DFT results

Within r2SCAN, YMg2MnH8 (P-3m1) is found to have a unit cell volume (12 atoms) of 101.5 Å³.